Calculated properties

r²SCAN predicts that Ca4BiPO [#107] (remark: signs depend on the cell's orientation) has an electro-optic tensor element r13 of 1.64 pm/V, an electro-optic tensor element r33 of -0.53 pm/V and an electro-optic tensor element r51 of 0.18 pm/V.
r²SCAN predicts that CaZnO2 [#33] (remark: signs depend on the cell's orientation) has an electro-optic tensor element r33 of 1.19 pm/V, an electro-optic tensor element r13 of 1.08 pm/V, an electro-optic tensor element r23 of 0.49 pm/V, an electro-optic tensor element r51 of 0.43 pm/V and an electro-optic tensor element r42 of 0.22 pm/V.
r2SCAN and r2SCAN+rVV10 predicts that low-temperature germanium disulfide [#43] (remark: signs depend on the cell's orientation) has an electro-optic tensor element r51 of -3.60 pm/V, an electro-optic tensor element r13 of -2.43 pm/V, an electro-optic tensor element r33 of -2.16 pm/V, an electro-optic tensor element r42 of 2.00 pm/V and an electro-optic tensor element r23 of 1.59 pm/V.
r²SCAN gives CaIn2SnO6 [#146] (remark: signs depend on the cell's orientation) an electro-optic tensor element r33 of -0.63 pm/V, an electro-optic tensor element r13 of -0.44 pm/V, an electro-optic tensor element r11 of -0.41 pm/V, an electro-optic tensor element r51 of 0.28 pm/V, an electro-optic tensor element r41 of 0.02 pm/V and an electro-optic tensor element r22 of -0.01 pm/V.
r2SCAN and r2SCAN+rVV10 gives Ba5As2O2 [#46] (remark: signs depend on the cell's orientation) an electro-optic tensor element r23 of 3.24 pm/V, an electro-optic tensor element r51 of 1.94 pm/V, an electro-optic tensor element r33 of -1.61 pm/V, an electro-optic tensor element r42 of 0.48 pm/V and an electro-optic tensor element r13 of 0.36 pm/V.
r²SCAN predicts that Ag3P11 [#8] (remark: signs depend on the cell's orientation) has an electro-optic tensor element r42 of 1.44 pm/V, an electro-optic tensor element r23 of 1.17 pm/V, an electro-optic tensor element r33 of -1.06 pm/V, an electro-optic tensor element r62 of -0.40 pm/V, an electro-optic tensor element r21 of -0.39 pm/V and an electro-optic tensor element r11 of -0.34 pm/V.